Compound & Symmetry & Theory & Result \\
\hline
Co$_2$NiPdRu$_4$ & Amm2 & GGA-PBEsol & unit cell volume (16 atoms) 198.6 Å³ \\
MgSr$_6$Zn$_2$ & Immm & r²SCAN & unit-cell volume 1459 Å³; number of atoms in the cell 36; volume per atom 40.54 Å³ \\
Ag (silver) & - & GGA-PBE & cell volume V (4 atoms) 71.27 Å³ \\
Co$_2$LiSi & Fm$\bar{3}$m & SevenNet-0 (machine-learned potential) & unit cell volume (16 atoms) 164.4 Å³ \\
Cd$_3$GaSr$_2$ & Cm & r²SCAN & unit-cell volume (12 atoms) 331.2 Å³ \\
ordered Zr$_{0.5}$Ti$_{0.5}$VO$_4$ & P1 & HISS & conventional cell volume 124.2 Å³; number of atoms in the cell 12 \\
Sr7Sc6TiO18 & R-3 & r²SCAN & unit cell volume (hexagonal axes) 1361 Å³; number of atoms in the cell 96; volume per atom 14.18 Å³ \\
Ca$_7$F$_{48}$MgNb$_8$ & P$\bar{1}$ & r²SCAN & unit cell volume (Z = 1) 1096 Å³; volume per atom 17.12 Å³ \\
MoSe$_6$Sn$_2$ & C2/m & rev-vdW-DF2 & unit cell volume 436.9 Å³; number of atoms in the cell 18 \\
FeLa$_4$OsRh$_2$Si$_8$ & Cm & r²SCAN & cell volume V (32 atoms) 601.3 Å³; volume per atom 18.79 Å³ \\
half-Heusler IrMnSb & - & r²SCAN & conventional cell volume 228.6 Å³; number of atoms in the cell 12 \\
chalcopyrite MgSnAs2 & I-42d & GGA-PBE & cell volume 457.3 Å³; number of formula units Z 4; volume per atom 28.58 Å³ \\
BaIrK$_2$O$_5$ & Immm & GGA-PBEsol & volume of the conventional unit cell (18 atoms) 280.2 Å³ \\
GeLaRu$_2$Si & I4mm & r²SCAN & cell volume V 183.2 Å³; number of formula units Z 2 \\
O$_5$TaV & P$\bar{1}$ & GGA-PBEsol & unit-cell volume 154.3 Å³; number of formula units Z 2 \\
AlGa$_3$N$_4$ & Cm & PET-MAD-S 1.6 (machine-learned potential) & conventional cell volume 178.1 Å³; number of formula units Z 2; volume per atom 11.13 Å³ \\
NbRu$_4$Sc$_2$Si$_4$Ta & Pm & GGA-PBE & volume of the conventional unit cell 184.8 Å³; number of formula units Z 1 \\
YFe4B8 & Fmmm & r²SCAN & volume of the unit cell 480.5 Å³; number of atoms in the cell 52; volume per atom 9.240 Å³ \\
C$_4$V$_3$W & P$\bar{6}$m2 & BEEF-vdW & unit cell volume (Z = 1) 77.26 Å³; volume per atom 9.657 Å³ \\
AlInNa$_2$S$_4$ & I$\bar{4}$ & r2SCAN+rVV10 & volume of the unit cell 382.2 Å³; number of formula units Z 2 \\
ZnTe & R3m & PET-MAD-S 1.6 (machine-learned potential) & cell volume (hexagonal axes, 30 atoms) 855.8 Å³ \\
Ir$_3$LaSi$_2$ & P6/mmm & SevenNet-l3i5 (machine-learned potential) & conventional cell volume (6 atoms) 102.3 Å³; volume per atom 17.05 Å³ \\
Hg$_3$PbS$_6$Zn$_2$ & P3m1 & GGA-PBE & conventional cell volume (12 atoms) 309.6 Å³ \\
FeGaIn$_2$Te$_6$ & P$\bar{6}$m2 & GGA-PBEsol & unit cell volume (Z = 1) 295.7 Å³ \\
CrPt4 & I4/m & PET-OMat-S (machine-learned potential) & cell volume V 150.5 Å³; number of formula units Z 2 \\
Ag$_2$SiF$_6$ (silver hexafluorosilicate) & Fm$\bar{3}$m & vdW-DF-cx & cell volume (Z = 4) 452.5 Å³ \\
CuTi$_4$ & I4/m & r2SCAN+rVV10 & unit cell volume 158.5 Å³; number of atoms in the cell 10 \\
CsTi2Cl7 & P21/m & r2SCAN+U+rVV10 & unit cell volume 529.2 Å³; number of formula units Z 2 \\
K2Fe6O9 & P-1 & r2SCAN+U & unit cell volume 229.0 Å³; number of formula units Z 1 \\
IrRuTi$_2$ & Fm$\bar{3}$m & r²SCAN & unit-cell volume 233.6 Å³; number of atoms in the cell 16 \\
AlPd$_3$ & P4/mbm & PET-OMat-S (machine-learned potential) & volume of the unit cell 238.4 Å³; number of atoms in the cell 16 \\
AlAs$_5$In$_6$Sb$_2$ & Cm & PET-OMat-S (machine-learned potential) & unit cell volume (28 atoms) 852.3 Å³ \\